Simulation summary

TeSe2 (R-3m), F replacing Se (F_{Se}); DD-RSH-CAM; (+/0) donor level above the valence band: 0.34 eV; (+/0) donor level below the conduction band: 0.00 eV
CuTa3O8 (P-1); DFT (r2SCAN); enthalpy of formation: -2.75 eV atom⁻¹
La2PdAl3 (P63/mmc); DFT (r2SCAN); small-sphere absorption in water over the 400–700 nm range: 15 μm²/μm³; small-sphere absorption in water over the 700–1350 nm range: 4.7 μm²/μm³
C8H18N2NiO6 (P21); r2SCAN+rVV10; m*_h,b: 14 m0; effective mass of holes at an angle of 17° to [10−1]: 14 m0; effective mass of holes at an angle of 12° to [101]: 35 m0
VO2 (Pbca); r2SCAN+U; mean force-constant self-term for V: 368 N/m; mean force-constant self-term for O: 220 N/m
Sc2SbSe (P-6m2); DFT (r2SCAN); color coordinate L*: 65; CIE 1976 a* coordinate: 1; CIELAB b*: 2; chroma (C*_ab): 3
Ni4Cu2Si7 (C2/m); DFT (r2SCAN); density of electronic states at ε_F: 0.16 per eV per atom
intermetallic Sc2MgPd4Zn (R-3m); DFT (r2SCAN); reflectivity (450 nm): 37 %; reflectivity (550 nm): 44 %; reflectivity (633 nm): 47 %; reflectivity (650 nm): 47 %
potassium manganese chloride (K2Mn3Cl8) (C2/m); r2SCAN+U+rVV10; rms atomic displacement of potassium per Cartesian direction at 0 K: 0.067 Å; rms atomic displacement of manganese per Cartesian direction at 0 K: 0.054 Å; rms atomic displacement of chlorine per Cartesian direction at 0 K: 0.063 Å
B substituting for Si at the PtSi(001)/Si(001) interface, 0.84·10¹⁴ at./cm²; DFT (r2SCAN) (remark: another sort of site lies lower; an idealized interface; this method failed its lab check); relative energy when substituting for Si in the bulk-like region of Si (main interface site = 0): 0.65 eV; substitutional impurity energy in the seventh atomic plane of silicon, referenced to the principal interface site: 0.62 eV; energy at the substitutional site in the third Si atomic layer relative to the main interface site: 0.43 eV; energy at the substitutional site in the second Si atomic layer relative to the main interface site: 0.27 eV; E(Si site, 1st atomic layer of Si) − E(main interface site): 0.00 eV; energy difference ΔE (Pt site in the bulk-like region of PtSi minus main interfacial site): 0.76 eV
gallium aluminum telluride (GaAl3Te6) (Pm); DFT (r2SCAN); magnetic moment per atom: 0.00 μB per atom
CaMg3SiN4 (I41/a), N vacancy defect (v_{N}), 16f site, fractional coordinates 0.1, 0.42, 0.45; hybrid DFT (HSE06) (remark: further charges may be stable); (0/−) acceptor level above the valence band: 3.63 eV; (0/−) acceptor level below the conduction band: 0.07 eV
Ti6BAs2 (P-62m); DFT (r2SCAN); density of electronic states at ε_F: 0.35 per eV per atom
BiAl(BO3)2 (C2); hybrid DFT (HSE06); calculated bandgap energy: 5.63 eV
Rb2SeS (Cmcm); r2SCAN+rVV10; shortest Se–S bond length: 2.27 Å; shortest Rb–S bond length: 3.28 Å
Ag2SbTe2 (P-1); r2SCAN+rVV10; stiffness matrix element C45: 1.1 GPa; stiffness matrix element C46: -0.2 GPa; stiffness matrix element C56: -4.4 GPa
intermetallic Sr6In5 (Immm); DFT (r2SCAN); relative change in magnetic moment per unit volumetric strain, (dM/M)/(dV/V): 3.00; hydrostatic bulk modulus: 24.9 GPa
intermetallic Ba2Ag15Ga2 (R-3m); DFT (r2SCAN); energy width ΔE of the hyperbolic window: 0.00 eV; mean interband ε″ (800–2500 nm): 51
TaSbV2O10 (Amm2); DFT (PBEsol); effective mass of electrons: 1.99 m0
Cu2MgSiTeSe3 (Cm); DFT (r2SCAN); ΔE_hull: 49 meV per atom; cohesive energy (E_coh): 3.56 eV atom⁻¹; ρ_calc: 4.85 g/cm³; ΔH_f (incl. SOC): -0.549 eV atom⁻¹
C18H12CrN3O2 (P-1); r2SCAN+rVV10; effective electron mass at 19° to the b* axis: 4.7 m0; m_e* (11° from [001]): 11 m0; effective mass of electrons at an angle of 4° to the normal of the (100) plane: 34 m0
wurtzite gallium mononitride, Y–vacancy pair moving on the Ga sublattice, q=-3; hybrid DFT (HSE06) (remark: this method missed its lab check); migration energy within the (0 0 1) plane: 2.52 eV
titanium tantalum nitride (Ti3TaN2) (Cmcm); DFT (r2SCAN); enthalpy of formation: -1.33 eV atom⁻¹
Zn2SnGeP4 (I-4); DFT (r2SCAN); bulk elastic modulus: 79 GPa
intermetallic La9ScIn2 (P4/mmm); DFT (r2SCAN); electric field gradient (EFG) V_zz at scandium nuclei: -0.52 ×10²¹ V/m²; quadrupole asymmetry parameter for scandium: 0.00; unsigned quadrupole coupling constant (QCC) of Sc: 2.76 MHz; max. NQR freq. (Sc): 0.592 MHz; electric field gradient (EFG) V_zz at indium nuclei: 1.70 ×10²¹ V/m²; quadrupole asymmetry parameter for indium: 0.00
zirconium manganese germanide (Zr2MnGe2) (C2/m); DFT (r2SCAN); stiffness matrix element C44: 98.1 GPa; stiffness matrix element C55: 75.1 GPa; stiffness matrix element C66: 94.0 GPa; stiffness matrix element C15: -7.2 GPa; stiffness matrix element C25: -3.7 GPa; stiffness matrix element C35: 5.1 GPa
sodium silver fluoride (Na4AgF5) (Immm), O replacing F (O_{F}), Wyckoff position 2d (0.5, 0, 0.5); r2SCAN with HSE06 band edges (remark: further charges may be stable); zero-phonon line (ZPL) for electron capture at q = 0: 1.35 eV; lattice relaxation energy for electron capture by the 0 charge state: 1.08 eV; average phonon energy ⟨ħω⟩ for electron trapping at a defect of charge 0: 37 meV; lower limit on the Huang–Rhys factor for electron capture by a center of charge 0: 29.3; classical NMP barrier (e⁻ capture, initial charge state 0): 0.02 eV
WBSe3 (P-3m1), temperature: 300; Boltzmann equation in r2SCAN+rVV10; mean phonon thermal conductivity κ_ph at 300 K calculated using r2SCAN with van der Waals corrections: 48.2 W m-1 K-1; lowest principal lattice thermal conductivity at 300 K from the phonon Boltzmann equation with r2SCAN force constants: 0.99 W m-1 K-1; ratio of maximum to minimum directional lattice thermal conductivity at 300 K from the Boltzmann transport equation with the r2SCAN functional: 72.75; ⟨Γ/ω⟩ (phonon BTE, r2SCAN, 300 K): 0.20 %; off-diagonal fraction κ_OD/κ_L at 300 K (BTE, r2SCAN): 0.18 %
intermetallic Cu8AuZn4 (Pmm2); DFT (r2SCAN); density of electronic states at ε_F: 0.27 per eV per atom
I41md NbAs(001) on Pmmn RuB2(100), fit 4; r2SCAN+rVV10; shortest interatomic distance across the interface: 2.27 Å
Sr3(BO3)2 (strontium orthoborate) (R-3c), 300 K; DFT (r2SCAN); third- to second-order force ratio F_3/F_2 in percent at classical thermal displacements: 14
Y2Pt4GeSi3 (P-4m2); DFT (r2SCAN); D(E_F) with spin-orbit interaction: 0.43 per eV per atom